Simulation summary

formula, symmetry, case, functional, remark, result
BaAlBO3F2, "P-62c, hexagonal", "V_Al defect, in the growth limit that most favours this defect", r2SCAN with HSE06 band edges, -, formation energy with Fermi level at valence band top (charge -3) 14.31 eV
RbLi6(BO3)2F, Pnma, -, hybrid DFT (HSE06), -, calculated band gap 6.22 eV
SnAl5Pd3Ru3, "Cmm2, orthorhombic", -1% biaxial strain parallel to (001), PBEsol+DMFT, -, largest lasting moment of a d shell in the paramagnet 0.032 μB; largest instantaneous moment of a d shell 1.366 μB; mass enhancement of the quasiparticles 1.051
Fr2K4Zn2O5, C2/m, -, hybrid DFT (HSE06), -, calculated least direct gap 2.88 eV; calculated band gap with spin-orbit coupling 2.86 eV; calculated least direct gap with spin-orbit coupling 2.88 eV
Ti4TaC5, "I4/m, tetragonal", "F_C defect (next to 2 Ta and 4 Ti), 1 of 15 replaced", r2SCAN+SOC, doubtful: it includes the strain energy of another functional's geometry, substitution energy -2.65 eV
AuBi6O12, "R-3, rhombohedral", -, DFT (r2SCAN), -, site moments (Au) 0.06 μB
CdI2-type HfS2, -, "W_Hf defect, in the growth limit that most favours this defect", r2SCAN+rVV10 with HSE06 band edges, -, formation energy with Fermi level at valence band top (charge 0) 2.00 eV; formation energy with Fermi level at valence band top (charge -1) 3.13 eV
PrKP4O12, "P21, monoclinic", -, DFT (r2SCAN), -, elastic constant (C44) 28.6 GPa; elastic constant (C55) 50.5 GPa; elastic constant (C66) 40.3 GPa; elastic constant (C15) -6.9 GPa; elastic constant (C25) -10.1 GPa; elastic constant (C35) -0.3 GPa
MgVZn6, P4/mmm, -, DFT (r2SCAN), "metallic, and in good metals electrons carry most of the heat", bulk over shear modulus 1.97; longitudinal sound speed 4.70 km/s; transverse sound speed 2.59 km/s; mean sound speed 2.88 km/s; Debye temperature 349 K; minimum lattice thermal conductivity 0.91 W/(m K)
AlV5, "Cmmm, orthorhombic", -, DFT (r2SCAN), -, lowest optical phonon at the zone centre (negative if imaginary) 151.1 cm⁻¹
BaNiSe2O6, "C2/c, monoclinic", -, r2SCAN+U, -, volume 16.1 Å³/atom
AgCu3Zr8, "P4/mmm, tetragonal", -, DFT (r2SCAN), -, states at the Fermi level 0.55 per eV per atom